Calculated properties

Ca8Ag2In [Cm] was studied in r²SCAN, where its elastic tensor component C$_{44}$ equals 17.2 GPa, its elastic tensor component C$_{55}$ equals 8.0 GPa, its elastic tensor component C$_{66}$ equals 14.2 GPa, its elastic tensor component C$_{15}$ equals -2.9 GPa, its elastic tensor component C$_{25}$ equals 0.8 GPa and its elastic tensor component C$_{35}$ equals -2.0 GPa.